Calculated properties

Compound; Symmetry; Theory; Remark; Result
Co2P (dicobalt phosphide); Fm-3m, No. 225; DFT (LDA); -; unit cell volume (12 atoms) 129.5 Å³
WV3As4; P-3m1, No. 164; PET-MAD-S 1.6 (machine-learned potential); -; "volume of the conventional unit cell 122.0 Å³; number of atoms in the cell 8; volume per atom 15.25 Å³"
Sn5Te4; I4/mmm; DFT (PBEsol); -; unit-cell volume (Z = 2) 565.5 Å³
TlF (thallium(I) fluoride); Pnma, No. 62; optB86b-vdW; -; "unit cell volume 173.1 Å³; number of formula units Z 4; volume per atom 21.64 Å³"
Hf7TiMo2Ir6; C2, No. 5; DFT (r2SCAN); -; "cell volume V (32 atoms) 545.7 Å³; volume per atom 17.05 Å³"
Sr10Ca2Ga4Al10O32Te; I-4, No. 82; DFT (r2SCAN); -; unit cell volume (118 atoms) 1893 Å³
CaCe(BO3)2; R-3, No. 148; DFT (r2SCAN); -; "unit cell volume (hexagonal axes, 30 atoms) 370.2 Å³; volume per atom 12.34 Å³"
LaAsI6; R3, No. 146; PBE+D3(BJ); -; "cell volume (hexagonal axes) 982.5 Å³; number of formula units Z 3"
Hf2Zr2GeSi; C2, No. 5; SG4; -; "unit-cell volume 226.2 Å³; number of formula units Z 2"
SnPtS2Se2; P-3m1; rVV10; doubtful: it relaxed to a cell whose proportions differ from the given one's by over 8%; "unit cell volume 137.0 Å³; number of formula units Z 1; volume per atom 22.84 Å³"
zhangpeishanite (BaFCl); -; PBE+D3; -; "cell volume V (Z = 2) 142.2 Å³; volume per atom 23.71 Å³"
ScHfZr2Ti4; Amm2, No. 38; DFT (PBEsol); -; "unit cell volume 311.5 Å³; number of atoms in the cell 16"